DFT results

Q: What does HSE06+SOC give for holes in monoclinic InSeS (space group P21/c)?
A: The 300 K Seebeck coefficient when doped to 1e+18 carriers per cubic centimeter is 574 μV K⁻¹, the 300 K Seebeck coefficient when doped to 1e+19 carriers per cubic centimeter is 376 μV K⁻¹, the 300 K Seebeck coefficient when doped to 1e+20 carriers per cubic centimeter is 184 μV K⁻¹ and the 300 K Seebeck coefficient when doped to 1e+21 carriers per cubic centimeter is 67 μV K⁻¹.

Q: What does HSE06+SOC give for holes in CdZn2S3 (space group Cc)?
A: The 300 K Seebeck coefficient when doped to 1e+18 carriers per cubic centimeter is 571 μV K⁻¹, the 300 K Seebeck coefficient when doped to 1e+19 carriers per cubic centimeter is 375 μV K⁻¹, the 300 K Seebeck coefficient when doped to 1e+20 carriers per cubic centimeter is 194 μV K⁻¹ and the 300 K Seebeck coefficient when doped to 1e+21 carriers per cubic centimeter is 67 μV K⁻¹.

Q: What does HSE06+SOC give for holes in Li2MoO4 (space group R-3) (remark: The holes are so heavy that they may hop rather than move in bands, which the calculation assumes)?
A: The 300 K Seebeck coefficient when doped to 1e+18 carriers per cubic centimeter is 753 μV K⁻¹, the 300 K Seebeck coefficient when doped to 1e+19 carriers per cubic centimeter is 555 μV K⁻¹, the 300 K Seebeck coefficient when doped to 1e+20 carriers per cubic centimeter is 356 μV K⁻¹ and the 300 K Seebeck coefficient when doped to 1e+21 carriers per cubic centimeter is 155 μV K⁻¹.

Task: estimate the HSE06+SOC result for holes in monoclinic AgPS3 (space group C2/m).
Answer: 300 K Seebeck coefficient when doped to 1e+18 carriers per cubic centimeter 690 μV K⁻¹, 300 K Seebeck coefficient when doped to 1e+19 carriers per cubic centimeter 492 μV K⁻¹, 300 K Seebeck coefficient when doped to 1e+20 carriers per cubic centimeter 294 μV K⁻¹ and 300 K Seebeck coefficient when doped to 1e+21 carriers per cubic centimeter 105 μV K⁻¹

Q: What does r2SCAN+U+SOC give for holes in 2H-strontium nickelate?
A: The 300 K Seebeck coefficient when doped to 1e+18 carriers per cubic centimeter is 577 μV K⁻¹, the 300 K Seebeck coefficient when doped to 1e+19 carriers per cubic centimeter is 380 μV K⁻¹, the 300 K Seebeck coefficient when doped to 1e+20 carriers per cubic centimeter is 191 μV K⁻¹ and the 300 K Seebeck coefficient when doped to 1e+21 carriers per cubic centimeter is 50 μV K⁻¹.

Task: estimate the HSE06+SOC result for holes in tetragonal Cd2TeS (space group P-4m2).
Answer: 300 K Seebeck coefficient when doped to 1e+18 carriers per cubic centimeter 372 μV K⁻¹, 300 K Seebeck coefficient when doped to 1e+19 carriers per cubic centimeter 193 μV K⁻¹, 300 K Seebeck coefficient when doped to 1e+20 carriers per cubic centimeter 92 μV K⁻¹ and 300 K Seebeck coefficient when doped to 1e+21 carriers per cubic centimeter 56 μV K⁻¹

Task: estimate the HSE06+SOC result for holes in monoclinic HgMgS2 (space group Cm).
Answer: 300 K Seebeck coefficient when doped to 1e+18 carriers per cubic centimeter 536 μV K⁻¹, 300 K Seebeck coefficient when doped to 1e+19 carriers per cubic centimeter 340 μV K⁻¹, 300 K Seebeck coefficient when doped to 1e+20 carriers per cubic centimeter 160 μV K⁻¹ and 300 K Seebeck coefficient when doped to 1e+21 carriers per cubic centimeter 66 μV K⁻¹

Q: What does HSE06+SOC give for holes in monoclinic Li2SeO4·H2O (space group P21) (remark: The holes are so heavy that they may hop rather than move in bands, which the calculation assumes)?
A: The 300 K Seebeck coefficient when doped to 1e+18 carriers per cubic centimeter is 819 μV K⁻¹, the 300 K Seebeck coefficient when doped to 1e+19 carriers per cubic centimeter is 621 μV K⁻¹, the 300 K Seebeck coefficient when doped to 1e+20 carriers per cubic centimeter is 422 μV K⁻¹ and the 300 K Seebeck coefficient when doped to 1e+21 carriers per cubic centimeter is 223 μV K⁻¹.

Task: estimate the r2SCAN+SOC result for electrons in Bi2Ti4O11 (space group C2/c).
Answer: 300 K Seebeck coefficient when doped to 1e+18 carriers per cubic centimeter -594 μV K⁻¹, 300 K Seebeck coefficient when doped to 1e+19 carriers per cubic centimeter -397 μV K⁻¹, 300 K Seebeck coefficient when doped to 1e+20 carriers per cubic centimeter -208 μV K⁻¹ and 300 K Seebeck coefficient when doped to 1e+21 carriers per cubic centimeter -65 μV K⁻¹

Task: estimate the HSE06+SOC result for holes in hexagonal InAuS2 (space group P63/mmc).
Answer: 300 K Seebeck coefficient when doped to 1e+18 carriers per cubic centimeter 659 μV K⁻¹, 300 K Seebeck coefficient when doped to 1e+19 carriers per cubic centimeter 461 μV K⁻¹, 300 K Seebeck coefficient when doped to 1e+20 carriers per cubic centimeter 263 μV K⁻¹ and 300 K Seebeck coefficient when doped to 1e+21 carriers per cubic centimeter 79 μV K⁻¹

Q: What does r2SCAN+SOC give for holes in monoclinic Ca2Ba3Si2N6 (space group C2/c)?
A: The 300 K Seebeck coefficient when doped to 1e+18 carriers per cubic centimeter is 590 μV K⁻¹, the 300 K Seebeck coefficient when doped to 1e+19 carriers per cubic centimeter is 392 μV K⁻¹ and the 300 K Seebeck coefficient when doped to 1e+20 carriers per cubic centimeter is 199 μV K⁻¹.

Q: What does r2SCAN+SOC give for holes in monoclinic BiNbO4 (bismuth niobate) (space group C2/c)?
A: The 300 K Seebeck coefficient when doped to 1e+18 carriers per cubic centimeter is 600 μV K⁻¹, the 300 K Seebeck coefficient when doped to 1e+19 carriers per cubic centimeter is 404 μV K⁻¹, the 300 K Seebeck coefficient when doped to 1e+20 carriers per cubic centimeter is 220 μV K⁻¹ and the 300 K Seebeck coefficient when doped to 1e+21 carriers per cubic centimeter is 70 μV K⁻¹.